First-principles data

non-crystalline Ca/B-doped SiO2 (9 cation % Ca and 7 cation % B) / r²SCAN+rVV10 (remark: a learned potential made the glass) / harmonic specific heat at 500 K: 0.968 J g⁻¹ K⁻¹ / harmonic specific heat at 600 K: 1.03 J g⁻¹ K⁻¹
non-crystalline boron-carbon-nitrogen (57 at.% B, 25 at.% C and 18 at.% N, 1.877 g/cm3) / r²SCAN+rVV10 (remark: a learned potential made the glass) / harmonic specific heat at 500 K: 1.48 J g⁻¹ K⁻¹ / harmonic specific heat at 600 K: 1.63 J g⁻¹ K⁻¹
non-crystalline Hf-Ba-Al-O (cation ratio Hf:Ba:Al = 52:32:16) / r²SCAN+rVV10 (remark: a learned potential made the glass) / harmonic specific heat at 500 K: 0.350 J g⁻¹ K⁻¹ / harmonic specific heat at 600 K: 0.360 J g⁻¹ K⁻¹
non-crystalline Ta-Al-Hf-O (cation ratio Ta:Al:Hf = 40:31:29) / r²SCAN+rVV10 (remark: a learned potential made the glass) / harmonic specific heat at 500 K: 0.400 J g⁻¹ K⁻¹ / harmonic specific heat at 600 K: 0.416 J g⁻¹ K⁻¹
amorphous zirconium-copper-tantalum-phosphorus (32 at.% Zr, 31 at.% Cu, 19 at.% Ta and 18 at.% P) / r2SCAN meta-GGA (remark: a learned potential made the glass) / harmonic specific heat at 500 K: 0.273 J g⁻¹ K⁻¹ / harmonic specific heat at 600 K: 0.276 J g⁻¹ K⁻¹
amorphous tungsten-yttrium (64 at.% W and 36 at.% Y) / r2SCAN meta-GGA (remark: a learned potential made the glass; the alloy has partly unmixed) / harmonic specific heat at 500 K: 0.165 J g⁻¹ K⁻¹ / harmonic specific heat at 600 K: 0.165 J g⁻¹ K⁻¹
amorphous iron-molybdenum-boron-phosphorus (71 at.% Fe, 6 at.% Mo, 5 at.% B and 18 at.% P) / r2SCAN meta-GGA (remark: a learned potential made the glass) / harmonic specific heat at 500 K: 0.465 J g⁻¹ K⁻¹ / harmonic specific heat at 600 K: 0.471 J g⁻¹ K⁻¹
non-crystalline arsenic-antimony-tellurium-selenium (12 at.% As, 19 at.% Sb, 38 at.% Te and 31 at.% Se) / r²SCAN+rVV10 (remark: a learned potential made the glass) / harmonic specific heat at 100 K: 0.188 J g⁻¹ K⁻¹ / harmonic specific heat at 150 K: 0.212 J g⁻¹ K⁻¹ / harmonic specific heat at 200 K: 0.222 J g⁻¹ K⁻¹ / harmonic specific heat at 250 K: 0.227 J g⁻¹ K⁻¹ / harmonic specific heat at room temperature: 0.230 J g⁻¹ K⁻¹ / harmonic specific heat at 400 K: 0.233 J g⁻¹ K⁻¹
amorphous Ag5Se70Te25 / r²SCAN+rVV10 (remark: a learned potential made the glass) / harmonic specific heat at 100 K: 0.210 J g⁻¹ K⁻¹ / harmonic specific heat at 150 K: 0.238 J g⁻¹ K⁻¹ / harmonic specific heat at 200 K: 0.250 J g⁻¹ K⁻¹ / harmonic specific heat at 250 K: 0.257 J g⁻¹ K⁻¹ / harmonic specific heat at room temperature: 0.260 J g⁻¹ K⁻¹ / harmonic specific heat at 400 K: 0.264 J g⁻¹ K⁻¹
non-crystalline germanium-antimony-sulfur (35 at.% Ge, 32 at.% Sb and 33 at.% S) / r²SCAN+rVV10 (remark: a learned potential made the glass) / harmonic specific heat at 500 K: 0.324 J g⁻¹ K⁻¹ / harmonic specific heat at 600 K: 0.327 J g⁻¹ K⁻¹
non-crystalline silver-gallium-germanium-selenium (20 at.% Ag, 19 at.% Ga, 27 at.% Ge and 34 at.% Se) / r²SCAN+rVV10 (remark: a learned potential made the glass) / harmonic specific heat at 500 K: 0.302 J g⁻¹ K⁻¹ / harmonic specific heat at 600 K: 0.303 J g⁻¹ K⁻¹
amorphous Mg50Al40Si10 oxide / r²SCAN+rVV10 (remark: a learned potential made the glass) / harmonic specific heat at 500 K: 1.04 J g⁻¹ K⁻¹ / harmonic specific heat at 600 K: 1.09 J g⁻¹ K⁻¹